First-principles data

At the HSE06 level, Mn6C [P-31m] (remark: without LO-TO splitting) shows a top zone-centre optical mode of 747 cm-1.

At the r²SCAN level, RuAl2 [I4/mmm] shows a Ru c-axis RMS displacement at 298 K of 0.062 Å, a root-mean-square displacement of ruthenium perpendicular to the c axis at 298 K of 0.048 Å, an Al c-axis RMS displacement at 298 K of 0.064 Å and a root-mean-square displacement of aluminum perpendicular to the c axis at 298 K of 0.068 Å.

According to SevenNet-0+D3(BJ) (machine-learned potential), SrSnSeO6 [P312] has an enthalpy of formation of -1.7 eV atom⁻¹.

According to r2SCAN+rVV10 with HSE06 band edges, the As2Te3(001) (C2/m)/CaMg2As2(0001) (P-3m1) heterojunction has a valence-band edge of As2Te3 above that of CaMg2As2 of -0.206 eV and a conduction-band edge of As2Te3 above that of CaMg2As2 of -1.38 eV.